DFT results

NbNi₉Y₂ (P4/mmm) by DFT-r2SCAN => interband ε2 (3 eV) 24, interband ε2 (5 eV) 6.5
Ca3CuZn (C2/m) by DFT-r2SCAN => mean Bader charge (Ca) 1.22 e, mean Bader charge (Cu) -1.88 e, mean Bader charge (Zn) -1.78 e